Compound; Space group; Functional; Result
CuInSe2; I-42m; MS2; "conventional cell volume 415.9 Å³; number of formula units Z 4; volume per atom 25.99 Å³"
Cs3F6Sc; Fm-3m; SevenNet-0 (machine-learned potential); conventional cell volume (Z = 4) 936.7 Å³
AgO3P; C2/m; r²SCAN+D4; "unit-cell volume 215.6 Å³; number of atoms in the cell 20"
Li3CuCl4; P-43m; r2SCAN; volume of the unit cell (Z = 1) 160.2 Å³
Sr2TiNbSe6; P-3m1; PBEsol; "cell volume 239.6 Å³; number of atoms in the cell 10"
Ag3Mg2Zn; R-3m; MACE-MPA-0 (machine-learned potential); unit cell volume (hexagonal axes, 18 atoms) 340.6 Å³
LaO3Y; R-3; r2SCAN; "cell volume (hexagonal axes, Z = 6) 480.7 Å³; volume per atom 16.02 Å³"
Al2C3N6; Imm2; r2SCAN; "unit cell volume 501.6 Å³; number of formula units Z 2"
CoFeSiTi; F-43m; r2SCAN; "unit-cell volume 185.4 Å³; number of formula units Z 4"
CaMgSn; Pnma; r2SCAN; "unit cell volume 323.2 Å³; number of formula units Z 4"
Be3ZnS3Te; R3m; PBEsol+U; "cell volume (hexagonal axes, Z = 3) 412.2 Å³; volume per atom 17.17 Å³"
Cu2Se4SnSr; Ama2; PET-OMAD-S (machine-learned potential); unit-cell volume (32 atoms) 771.2 Å³
LiS3Te2Y3; P-62m; LDA; unit cell volume (Z = 1) 328.7 Å³
Al2AsP; R-3m; MACE-MPA-0 (machine-learned potential); "conventional cell volume (hexagonal axes, 12 atoms) 206.5 Å³; volume per atom 17.21 Å³"
Ag2AuIrS4; Pbam; HSE06; "unit-cell volume 319.2 Å³; number of atoms in the cell 16; volume per atom 19.95 Å³"
Ta4Rh4As3P; Pm; PET-OMat-S (machine-learned potential); "cell volume 183.6 Å³; number of formula units Z 1; volume per atom 15.30 Å³"